According to r2SCAN+rVV10 with HSE06 band edges, hexagonal beryllium oxide (11-20) on top of tetragonal AgLaOS(001) has an E$_{v}$(film) - E$_{v}$(substrate) of -4.24 eV and an E$_{c}$(film) - E$_{c}$(substrate) of 2.96 eV. At the r2SCAN+rVV10 with HSE06 band edges level, P-3m1 Hf2N2S(01-11) on R-3m CaCN2(01-12) shows an E$_{v}$(film) - E$_{v}$(substrate) of 1.43 eV and an E$_{c}$(film) - E$_{c}$(substrate) of -1.68 eV. At the r2SCAN+rVV10 with HSE06 band edges level, tetragonal magnesium germanium arsenide (110) on top of tetragonal silver aluminum selenide (110), fit 2 (remark: this method missed its lab check) shows an E$_{v}$(film) - E$_{v}$(substrate) of 0.76 eV and an E$_{c}$(film) - E$_{c}$(substrate) of -0.04 eV. According to r2SCAN+rVV10 with HSE06 band edges, cubic boron phosphide (111)A on top of cubic lithium oxide (111), fit 2 has an E$_{v}$(film) - E$_{v}$(substrate) of 4.20 eV and an E$_{c}$(film) - E$_{c}$(substrate) of -0.519 eV. According to r2SCAN+rVV10 with HSE06 band edges, Ia-3 Dy2O3(110) on Ia-3 Y2O3(110) (remark: 4f levels left out) has an E$_{v}$(film) - E$_{v}$(substrate) of 0.13 eV and an E$_{c}$(film) - E$_{c}$(substrate) of -0.06 eV. At the r2SCAN+rVV10 with HSE06 band edges level, cubic calcium oxide (100) on top of hexagonal gallium nitride (11-20) (remark: this method missed its lab check) shows an E$_{v}$(film) - E$_{v}$(substrate) of -0.67 eV and an E$_{c}$(film) - E$_{c}$(substrate) of 1.44 eV. When the interface of GaN with CaO is measured, the valence band offset is 1 eV (GaN's edge is the higher, film, XPS) and the conduction band offset is 2.5 eV (CaO's edge is the higher, film, XPS). At the r2SCAN+rVV10 with HSE06 band edges level, trigonal magnesium iodide (0001) on top of rhombohedral zinc metagermanate (0001) shows an E$_{v}$(film) - E$_{v}$(substrate) of 0.44 eV and an E$_{c}$(film) - E$_{c}$(substrate) of 0.12 eV. According to r2SCAN+rVV10 with HSE06 band edges, tetragonal Na$_{2}$HgO$_{2}$(001) on top of cubic rubidium hexachlorostannate (100) has an E$_{v}$(film) - E$_{v}$(substrate) of 2.09 eV and an E$_{c}$(film) - E$_{c}$(substrate) of 1.10 eV.